First-principles data

## monoclinic LaFeN3 (C2/m, monoclinic)
r²SCAN shifted to the HSE06 gap results
refractive index at long wavelengths: 3.01
electronic permittivity: 9.08
refractive index at 589 nm: 4.11
birefringence at long wavelengths: 1.171
birefringence at 589 nm: 2.311
onset of direct absorption at 1 per μm: 1.79 eV

## Ba2HfSe2S2 (I4/mmm)
r²SCAN+rVV10 shifted to the HSE06 gap results
refractive index at long wavelengths: 2.57
electronic permittivity: 6.60
refractive index at 589 nm: 2.88
birefringence at long wavelengths: 0.004
birefringence at 589 nm: 0.020
onset of direct absorption at 1 per μm: 2.33 eV

## monoclinic Nd4N2S3 (C2/m, monoclinic)
r²SCAN shifted to the HSE06 gap results
refractive index at long wavelengths: 2.45
electronic permittivity: 5.99
refractive index at 589 nm: 2.63
birefringence at long wavelengths: 0.044
birefringence at 589 nm: 0.035
onset of direct absorption at 1 per μm: 2.92 eV

## trigonal KNaHfBr6 (P-31c, trigonal)
r²SCAN+rVV10 shifted to the HSE06 gap results
refractive index at long wavelengths: 1.80
electronic permittivity: 3.25
refractive index at 589 nm: 1.85
birefringence at long wavelengths: 0.001
birefringence at 589 nm: 0.003
Abbe number: 23

## orthorhombic Sr2BeHfS5 (Cmc21, orthorhombic)
r²SCAN shifted to the HSE06 gap results
refractive index at long wavelengths: 2.37
electronic permittivity: 5.60
refractive index at 589 nm: 2.52
birefringence at long wavelengths: 0.123
birefringence at 589 nm: 0.188
onset of direct absorption at 1 per μm: 2.69 eV

## tetragonal Tl2MnSnTe4 (I-42m, tetragonal)
r²SCAN+rVV10 shifted to the HSE06 gap results
refractive index at long wavelengths: 3.43
electronic permittivity: 11.8
refractive index at 589 nm: 4.07
birefringence at long wavelengths: 0.217
birefringence at 589 nm: 0.240
onset of direct absorption at 1 per μm: 1.31 eV

## triclinic Rb2B4O7 (P-1, triclinic)
r²SCAN shifted to the HSE06 gap results
refractive index at long wavelengths: 1.56
electronic permittivity: 2.44
refractive index at 589 nm: 1.57
birefringence at long wavelengths: 0.021
birefringence at 589 nm: 0.022
Abbe number: 83

## NaPuO(AsO4) (C2/c)
r²SCAN shifted to the HSE06 gap results
refractive index at long wavelengths: 1.83
electronic permittivity: 3.35
refractive index at 589 nm: 1.89
birefringence at long wavelengths: 0.293
birefringence at 589 nm: 0.384
Abbe number: 15

## orthorhombic Na5CuO2(CO3) (Pmm2, orthorhombic)
r²SCAN shifted to the HSE06 gap results
refractive index at long wavelengths: 1.61
electronic permittivity: 2.59
refractive index at 589 nm: 1.65
birefringence at long wavelengths: 0.098
birefringence at 589 nm: 0.103
Abbe number: 21

## LiNpICl4 (C2/m)
r²SCAN+rVV10 shifted to the HSE06 gap results
refractive index at long wavelengths: 1.90
electronic permittivity: 3.62
refractive index at 589 nm: 1.99
birefringence at long wavelengths: 0.087
birefringence at 589 nm: 0.145
onset of direct absorption at 1 per μm: 2.61 eV

## orthorhombic IrPTe (Pbca, orthorhombic)
r²SCAN shifted to the HSE06 gap results
refractive index at long wavelengths: 3.95
electronic permittivity: 15.6
refractive index at 589 nm: 4.78
birefringence at long wavelengths: 0.364
birefringence at 589 nm: 0.512
onset of direct absorption at 1 per μm: 1.74 eV